Crystal & Symmetry & Case & Method & Result \\
\hline
alpha-Zr$_2$O(PO$_4$)$_2$ & No. 12 & (20$\bar{1}$) facet, O termination above O and P & r2SCAN & outward displacement of the outermost O atoms relative to the slab centre -0.03 Å \\
orthorhombic ScInO$_3$ & No. 62 & (100) facet, 2 O termination above O & r2SCAN & outward displacement of the outermost O atoms relative to the slab centre -0.27 Å \\
monoclinic Y$_6$PtSe$_2$S$_3$ & No. 12 & (100) facet, Y$_2$SeS termination above Y$_2$PtS & r2SCAN & outward displacement of the outermost Y atoms relative to the slab centre -0.15 Å; outward displacement of the outermost Se atoms relative to the slab centre 0.23 Å; outward displacement of the outermost S atoms relative to the slab centre 0.07 Å \\
rhombohedral BiInTe$_2$ & No. 166 & (10$\bar{1}$4) facet, BiInTe$_2$ termination above BiInTe$_2$ & r²SCAN+rVV10 & outward displacement of the outermost Te atoms relative to the slab centre -0.04 Å; outward displacement of the outermost Bi atoms relative to the slab centre -0.23 Å; outward displacement of the outermost In atoms relative to the slab centre -0.05 Å \\
w-BAs & - & (10$\bar{1}$0) facet, BAs termination above BAs & r2SCAN & outward displacement of the outermost B atoms relative to the slab centre -0.38 Å; outward displacement of the outermost As atoms relative to the slab centre 0.06 Å \\
PrPt & Cmcm & (010) surface, ending in Pr over Pt & r2SCAN & outward displacement of the outermost Pr atoms relative to the slab centre -0.06 Å \\
orthorhombic La$_2$NiO$_3$F$_2$ & No. 66 & (131) facet, OF termination above F & r²SCAN+U & outward displacement of the outermost F atoms relative to the slab centre -0.25 Å; outward displacement of the outermost O atoms relative to the slab centre -0.23 Å \\
tetragonal Sr$_2$CoScPO$_3$ & No. 129 & (001) facet, O termination above Sr & r2SCAN & outward displacement of the outermost O atoms relative to the slab centre -0.01 Å \\
monoclinic Y$_6$BSe$_3$S$_2$ & No. 12 & (131) facet, Y termination above Y$_4$BSe$_3$S$_2$ & r2SCAN & outward displacement of the outermost Y atoms relative to the slab centre -0.37 Å \\
orthorhombic Ca$_2$Au & No. 62 & (101) facet, CaAu termination above Ca & r2SCAN & outward displacement of the outermost Ca atoms relative to the slab centre 0.00 Å; outward displacement of the outermost Au atoms relative to the slab centre -0.32 Å \\
trigonal Sm$_2$O$_2$Se & No. 164 & (10$\bar{1}$0) facet, half a layer of Se termination above SmO & r2SCAN & outward displacement of the outermost Se atoms relative to the slab centre 0.15 Å \\
Ca9Ge3N2 & P-3m1 & (10-10) surface, ending in half a plane of CaGe over 2 Ca & r2SCAN & outward displacement of the outermost Ca atoms relative to the slab centre -0.30 Å; outward displacement of the outermost Ge atoms relative to the slab centre -0.37 Å \\
Ta5Si & Cmmm & (001) surface, ending in half a plane of Ta2Si over 3 Ta & r2SCAN & outward displacement of the outermost Ta atoms relative to the slab centre -0.25 Å; outward displacement of the outermost Si atoms relative to the slab centre -0.30 Å \\
β-VO(SO4) & Pnma & (101) surface, ending in O over V & r²SCAN+U & outward displacement of the outermost O atoms relative to the slab centre 0.71 Å \\
tetragonal HfVO$_4$ & No. 109 & (110) facet, O termination above O and HfV & r²SCAN+U & outward displacement of the outermost O atoms relative to the slab centre -0.04 Å \\
Ag2FeSnSe4 & Pmn21 & (110) surface, ending in FeSe over Se & r²SCAN+rVV10 & outward displacement of the outermost Se atoms relative to the slab centre 0.07 Å; outward displacement of the outermost Fe atoms relative to the slab centre -0.91 Å \\